Calculated properties

Q: What does r2SCAN give for Ag1 Bi1 Ga4 (C2/m, monoclinic)?
A: The real dielectric function ε1(633 nm) is -20 and the imaginary part of the dielectric function at 633 nm is 37.